[DFT-r2SCAN] Li3Ni2CoO6 (lithium nickel cobalt oxide) (space group C2): density = 4.95 g/cm³, energy above competing phases = 1 meV/atom, cohesive energy = 4.60 eV/atom
[DFT-r2SCAN] HfZr2N3 (hafnium zirconium nitride) (space group R-3m): energy of formation = -1.9 eV/atom
[DFT-HSE06] tetragonal LiO2Y: computed least direct gap = 5.95 eV
[r2SCAN+rVV10, from the Fermi surface] NiAlSi2 (space group P3m1): mean plasma frequency = 4.19 eV